With r2SCAN, we obtain for Sr<sub>2</sub>Zn<sub>3</sub>Al<sub>4</sub>Ge (P-4m2) a ΔE<sub>f</sub> of -0.32 eV per atom. With HSEsol, we obtain for CaGe4O9 (C2) (+1% biaxial strain in the (010) plane) a calculated bandgap energy of 4.94 eV. Calculations on Gd at the In position in ZnInGaO<sub>4</sub> (R3m) with DD-RSH-CAM yield a zero-phonon transition energy for electron capture by the q = +1 defect of 3.41 eV, a Franck–Condon relaxation energy on electron trapping by the +1 charge state of 1.24 eV, a mean energy of the phonons coupled to electron capture by a center of charge +1 of 42 meV, a HR factor S, lower limit (e⁻ capture, charge state +1) of 29.1, a classical nonradiative multiphonon (NMP) barrier for electron capture in charge state +1 of 0.95 eV and a vertical emission energy for radiative electron capture by the +1 state of 2.17 eV. With r2SCAN, we obtain for L12 FePd3 (Pm-3m) (at 600 K) a median mean free path (MFP) of heat-conducting phonons of 3.4 nm, a median velocity of the phonons responsible for heat conduction of 2.4 km/s and a thermal-conductivity-weighted median phonon lifetime of 1.3 ps. With r2SCAN+U, we obtain for Tl2UF6 (Immm) a U–F nearest-neighbor distance of 2.21 Å and a Tl–F nearest-neighbor distance of 2.79 Å. With r2SCAN, we obtain for FeNiRhGa (F-43m) a ΔE<sub>f</sub> of -0.35 eV per atom. Calculations on CaCu2Ge2 (I4/mmm) with r2SCAN yield an average interband dielectric loss factor ε″ over the 800–2500 nm band of 14. Calculations on B3 Er1 Mo1 (No. 11) with r2SCAN yield a real dielectric function ε<sub>1</sub>(633 nm) of 3.3 and an ε″(633 nm) of 18. With r2SCAN, we obtain for Ga3Bi (P4mm) a mean atoms-in-molecules (AIM) charge on Ga of -0.01 e and a mean atoms-in-molecules (AIM) charge on Bi of 0.04 e. Calculations on the complex formed by N at the O position and Si at the Al position in sapphire (Al<sub>2</sub>O<sub>3</sub>) with PBE0 yield a binding energy E<sub>b</sub> (positive if bound) for N<sub>O</sub><sup>••</sup> + Si<sub>Al</sub><sup>•</sup> ⇌ (N<sub>O</sub>–Si<sub>Al</sub>)<sup>•••</sup> of -0.56 eV, a binding energy E<sub>b</sub> (positive if bound) for N<sub>O</sub><sup>•</sup> + Si<sub>Al</sub><sup>•</sup> ⇌ (N<sub>O</sub>–Si<sub>Al</sub>)<sup>••</sup> of -0.07 eV, a binding energy E<sub>b</sub> (positive if bound) for N<sub>O</sub><sup>×</sup> + Si<sub>Al</sub><sup>•</sup> ⇌ (N<sub>O</sub>–Si<sub>Al</sub>)<sup>•</sup> of 0.39 eV, a binding energy E<sub>b</sub> (positive if bound) for N<sub>O</sub>′ + Si<sub>Al</sub><sup>•</sup> ⇌ (N<sub>O</sub>–Si<sub>Al</sub>)<sup>×</sup> of 1.08 eV and a binding energy E<sub>b</sub> (positive if bound) for N<sub>O</sub>′ + Si<sub>Al</sub>′ ⇌ (N<sub>O</sub>–Si<sub>Al</sub>)′′ of 0.60 eV. Calculations on Ce at the Zn position in ZnWN<sub>2</sub> (P6<sub>3</sub>/mmc) (host decomposition products as atomic reservoirs) with r2SCAN with HSE06 band edges (remark: further charges may be stable) yield a formation energy at the VBM for charge state +2 of 1.30 eV and a formation energy at the VBM for charge state +1 of 1.71 eV. With r2SCAN, we obtain for YVB4 (P6/mmm) an EFG V<sub>zz</sub> (B) of 0.27 ×10²¹ V/m², an EFG asymmetry parameter η at the B site of 0.00, an absolute value of eQV_zz/h at the boron nucleus of 0.267 MHz and a highest NQR transition frequency for B of 0.133 MHz. With PBEsol, we obtain for Sc2AlN3 (Immm) (+3.6% uniaxial strain along [010]) a V/N of 10.5 Å^3/atom. With HSE06, we obtain for Co3PaO6 (P-1) a calculated E<sub>g</sub> (direct) of 2.52 eV and a calculated SOC-corrected band gap of 2.33 eV. With r2SCAN, we obtain for Mg5Ni9P7 (P-6) a Drude plasma frequency of 1.78 eV, a Fermi velocity v<sub>F</sub> (rms) of 1.80 ×10⁵ m/s, a bulk resistivity × electron mean free path of 29.9 ×10⁻¹⁶ Ω m², a minimum unscreened plasma frequency of 1.17 eV, a highest plasma frequency ω<sub>p</sub> in any direction of 2.61 eV and a ρλ product along the best axis of 14.5 ×10⁻¹⁶ Ω m². Calculations on non-crystalline LaSiTiON (20.1 at.% La, 16.2 at.% Si, 3.2 at.% Ti, 44.2 at.% O and 16.4 at.% N) with r2SCAN (remark: a learned potential made the glass) yield a formation energy of -2.835 eV per atom.